Simulation summary

compound, symmetry, method, result
calcium selenide (CaSe), "P63/mmc, hexagonal", HSE06, cell volume 106.4 Å³; number of atoms in the cell 4
actinium zirconium nitride (AcZr2N3), "Immm, orthorhombic", r²SCAN, cell volume 182.9 Å³; number of formula units Z 2
Hf-Ta-W compound HfTaW, "Imma, orthorhombic", PET-MAD-S 1.6 (machine-learned potential), cell volume 229.1 Å³; number of atoms in the cell 12
FeCu4Se2S2, "Fmm2, orthorhombic", r²SCAN, cell volume 643.3 Å³; number of formula units Z 4
CaGeN, P4/nmm, r²SCAN, cell volume 95.16 Å³; number of atoms in the cell 6
TiSiC2, P-4m2, PET-OMat-S+D3(BJ) (machine-learned potential), cell volume (Z = 1) 46.67 Å³
cesium titanium bismuth nitride (CsTi2Bi2N), "P4/mmm, tetragonal", r²SCAN+rVV10, cell volume (6 atoms) 154.6 Å³
C6H9N3Te2, P21, PET-MAD-S 1.6+D3(BJ) (machine-learned potential), cell volume 486.0 Å³; number of formula units Z 2